DFT results

Compound, Symmetry, Theory, Result
orthorhombic Ca3P4, Fdd2, r2SCAN meta-GGA, unit cell volume 1252 Å³; number of atoms in the cell 56
cubic Rh4ScMg, F-43m, PET-OMAD-S (machine-learned potential), unit cell volume (24 atoms) 376.4 Å³
monoclinic CdMg2O3, P2/m, DFT (PBEsol), cell volume 129.3 Å³; number of formula units Z 2
tetragonal InTe, I4/mcm, PET-OMAD-S (machine-learned potential), volume of the unit cell (Z = 8) 489.1 Å³
monoclinic KRaSiO4H, P21, r2SCAN meta-GGA, conventional cell volume 254.7 Å³; number of formula units Z 2
rhombohedral AlCr2C, R3m, MACE-MPA-0 (machine-learned potential), cell volume (hexagonal axes) 132.8 Å³; number of formula units Z 3
monoclinic AuPt4, C2/m, DFT (PBE), cell volume V (Z = 2) 160.4 Å³
T′-CuLa2O4, -, DFT-LDA, unit cell volume 193.9 Å³; number of formula units Z 2